DFT results

With AM05, we obtain for thallium indium nitride (TlInN$_2$) (No. 8) a volume of the conventional unit cell of 263.4 Å³ and a number of formula units Z of 4.
Calculations on the Ti-V-Mo compound TiV$_2$Mo (No. 225) with r²SCAN yield a conventional cell volume (Z = 4) of 233.7 Å³.